Calculated properties

r2SCAN run on Cu₈Ga (I4/mmm, no. 139) finished: volumetric mass density = 9.072 g/cm3, average nearest-neighbor distance = 2.530 Å, lattice constant a = 7.643 Å, c lattice constant = 3.623 Å, average of the 12 shortest interatomic distances from the Ga site = 2.564 Å
r2SCAN+rVV10 run on Rb₃In₂Sb₃ (Cmcm, no. 63) finished: volumetric mass density = 4.83 g/cm3, E_hull (compound itself excluded from the hull) = 23 meV/atom, atomization energy per atom = 2.52 eV atom⁻¹